With r2SCAN+rVV10 and r2SCAN, we obtain for ordered Cd0.5Zn0.5Se (Cm, no. 8) a largest longitudinal e of 0.19 C/m², a largest longitudinal d of 3.2 pC/N, a largest shear d of 5.9 pC/N, a size of hydrostatic d of 0.2 pC/N, a largest longitudinal g of 37.4 mV m/N and a largest thickness coupling k2 of 0.4 %.

With DFT-r2SCAN, we obtain for ZnSiN2 (I-42d) a largest longitudinal e of 0.45 C/m², a largest longitudinal d of 1.3 pC/N, a largest shear d of 2.4 pC/N, a size of hydrostatic d of 0.0 pC/N, a largest longitudinal g of 15.4 mV m/N and a largest thickness coupling k2 of 0.6 %.

With r2SCAN+rVV10 and r2SCAN, we obtain for ordered Mg0.4Hg0.2Zn0.4Se (I-4m2, no. 119) a largest longitudinal e of 0.31 C/m², a largest longitudinal d of 5.6 pC/N, a largest shear d of 11.8 pC/N, a size of hydrostatic d of 0.0 pC/N, a largest longitudinal g of 58.6 mV m/N and a largest thickness coupling k2 of 1.1 %.

Calculations on AgIn5S8 (P-42m, no. 111) with r2SCAN+rVV10 and r2SCAN yield a largest longitudinal e of 0.37 C/m², a largest longitudinal d of 8.5 pC/N, a largest shear d of 16.8 pC/N, a size of hydrostatic d of 0.0 pC/N, a largest longitudinal g of 90.7 mV m/N and a largest thickness coupling k2 of 2.4 %.